Simulation summary

At the r2SCAN+rVV10 level, Tl2Mg3Cl8 [C2/m, monoclinic] shows a conventional cell volume of 696.3 Å³ and a number of atoms in the cell of 26.
At the PBEsol level, ScSi2NbO8 [I-4m2] shows a unit-cell volume (24 atoms) of 249.0 Å³ and a volume per atom of 10.38 Å³.
At the r2SCAN level, Cu2Sb-type MnAlGe [P4/nmm, tetragonal] shows a volume of the conventional unit cell (6 atoms) of 88.92 Å³ and a volume per atom of 14.82 Å³.
According to r2SCAN, Cu2GeS3 [Cm, monoclinic] has a volume of the unit cell of 444.3 Å³ and a number of atoms in the cell of 24.
At the PET-OMat-S (machine-learned potential) level, AlVO4 [Cmcm, orthorhombic] shows a unit cell volume (Z = 4) of 270.2 Å³.
According to r2SCAN+rVV10, NaBaSb [P63/mmc, hexagonal] has a unit cell volume (Z = 2) of 207.0 Å³.
At the r2SCAN+rVV10 level, InCr2V2Te8 [Imm2] shows a cell volume (26 atoms) of 721.8 Å³.
According to r2SCAN, CsTaNbS4 [P21/m, monoclinic] has a unit-cell volume of 353.1 Å³ and a number of formula units Z of 2.